Computed values

According to r²SCAN, CrNi2Pt8 (C2/m) has a shortest Ni–Pt distance of 2.61 Å and a shortest Cr–Pt distance of 2.69 Å.
According to r²SCAN, Sr3ScRhO6 (R-3c) has a bulk modulus K of 124 GPa.
At the r²SCAN level, orthorhombic Al2Mo3O12 shows a conduction-band density-of-states effective mass of 10 mₑ, an effective density of states at the conduction band edge at 300 K of 8.5e+20 per cm³, a gap to the next-higher conduction band of 0.00 eV, an effective mass of a hole (m*h) of 4.6 mₑ, a density of states effective mass of holes of 4.2 mₑ and an effective density of states for holes at T = 300 K of 2.1e+20 per cm³.
According to r²SCAN, SrRuOsP2 (I-4m2) has an imaginary part of the interband dielectric function at 0.5 eV of 12, an imaginary part of the interband dielectric function at 0.75 eV of 12, an imaginary part of the interband dielectric function at 1 eV of 12, an imaginary part of the interband dielectric function at 1.25 eV of 11, an imaginary part of the interband dielectric function at 1.5 eV of 13 and an imaginary part of the interband dielectric function at 2 eV of 13.